Simulation summary

[LDA] Mg1 Pb1 S1 Se1 (P4/mmm): volume of the conventional unit cell (Z = 1) = 92.62 Å³
[rev-vdW-DF2] HgF2 (Fm-3m): volume of the unit cell = 174.8 Å³, number of atoms in the cell = 12
[LAK] Hg2 Se1 Te1 (R3m): conventional cell volume (hexagonal axes, 12 atoms) = 416.3 Å³, volume per atom = 34.69 Å³
[r²SCAN+D3(BJ)-ATM] Hf1 O8 Si2 Zr1 (I-4m2): unit cell volume = 259.5 Å³, number of formula units Z = 2